DFT-PBEsol run on H3PO4 (phosphoric acid) (P21/c) finished: volume of the unit cell = 336.0 Å³, number of formula units Z = 4, volume per atom = 10.50 Å³
hybrid DFT (HSE06) run on WNi (Cmcm) finished: unit-cell volume = 103.5 Å³, number of formula units Z = 4
DFT-PBEsol run on YNi4B (P6/mmm) finished: unit-cell volume (12 atoms) = 143.7 Å³
r2SCAN+rVV10 run on MnS2O7 (C2) finished: unit-cell volume (20 atoms) = 253.6 Å³, volume per atom = 12.68 Å³
DFT-PBEsol run on Hf3ZrTi4Mn4Ru4 (P-43m) finished: unit cell volume = 235.0 Å³, number of formula units Z = 1, volume per atom = 14.69 Å³
DFT-PBEsol run on cubic aluminum nitride (F-43m) finished: unit cell volume (8 atoms) = 84.02 Å³, volume per atom = 10.50 Å³
DFT (r2SCAN) run on Pt3P3S3Cl (Cc) finished: unit cell volume = 836.0 Å³, number of atoms in the cell = 40, volume per atom = 20.90 Å³
vdW-DF2 run on Au2SiSe2S (Cmc21) finished: unit cell volume (24 atoms) = 687.5 Å³, volume per atom = 28.65 Å³
DFT-PBEsol run on Sc2PdAuAg2 (Amm2) finished: volume of the unit cell = 210.3 Å³, number of atoms in the cell = 12, volume per atom = 17.53 Å³
DFT (LDA) run on CaSi2 (calcium disilicide) (I4/mmm) finished: volume of the conventional unit cell = 131.3 Å³, number of formula units Z = 2
DFT (r2SCAN) run on ZrS3 (zirconium trisulfide) (P21/m) finished: unit-cell volume (Z = 2) = 173.5 Å³
hybrid DFT (HSE06) run on WTiSi3C5 (P3m1) finished: conventional cell volume = 113.3 Å³, number of formula units Z = 1
DFT (r2SCAN) run on Ca4SnN4 (P-1) finished: unit cell volume = 299.2 Å³, number of formula units Z = 2, volume per atom = 16.62 Å³
vdW-DF run on LiBS2 (lithium metathioborate) (R3m) finished: cell volume V (hexagonal axes) = 193.6 Å³, number of atoms in the cell = 12
DFT-PBEsol run on KInC2O6 (R-3) finished: volume of the unit cell (hexagonal axes) = 396.2 Å³, number of atoms in the cell = 30, volume per atom = 13.21 Å³
r2SCANh run on Fe2O3 (ferric oxide) (C2/m) finished: unit cell volume (Z = 4) = 218.0 Å³